Simulation summary

We ran r²SCAN on the samarium palladium phosphide SmPdP in P63/mmc and found that its average interband ε₂ between 800 and 2500 nm is 8.5.
We ran r²SCAN on the Y-Au-In compound YAu11In in C2/m and found that its average interband ε₂ between 800 and 2500 nm is 53.
When the Cu-Au-Al compound Cu2Au6Al in C2/m is calculated with r²SCAN, the average interband ε₂ between 800 and 2500 nm is 41.
When the tantalum zinc boride Ta4ZnB in P4/mcc is calculated with r²SCAN, the average interband ε₂ between 800 and 2500 nm is 36.
When the zirconium tantalum nitride ZrTa2N4 in Cmcm is calculated with r²SCAN, the average interband ε₂ between 800 and 2500 nm is 17.
We ran r2SCAN+rVV10 on the praseodymium copper bromide Pr4CuBr5 in C2/m and found that its average interband ε₂ between 800 and 2500 nm is 11.
When LaZnSnH in P4/nmm is calculated with r²SCAN, the average interband ε₂ between 800 and 2500 nm is 24.
When Zr3NiPtAuAl3 in P-6 is calculated with r²SCAN, the average interband ε₂ between 800 and 2500 nm is 41.
We ran r²SCAN on LaRu2Zn2C in P4/mmm and found that its average interband ε₂ between 800 and 2500 nm is 30.
When the Co-Rh-Pd compound Co2RhPd in P4/mmm is calculated with r²SCAN, the average interband ε₂ between 800 and 2500 nm is 49.
When the manganese nickel palladium nitride MnNi2PdN in P4/mmm is calculated with r²SCAN, the average interband ε₂ between 800 and 2500 nm is 25.
We ran r²SCAN on LaMgNi2Ge2 in P-3m1 and found that its average interband ε₂ between 800 and 2500 nm is 23.
We ran r²SCAN on BiSc4Te2Se in P2/m and found that its average interband ε₂ between 800 and 2500 nm is 16.
When the Mn-Ru-Ir compound MnRuIr2 in I4/mmm is calculated with r²SCAN, the average interband ε₂ between 800 and 2500 nm is 66.
When Ti5Re4Ga in P4/mmm is calculated with r²SCAN, the average interband ε₂ between 800 and 2500 nm is 33.
We ran r²SCAN on FePd in P4/nmm and found that its average interband ε₂ between 800 and 2500 nm is 36.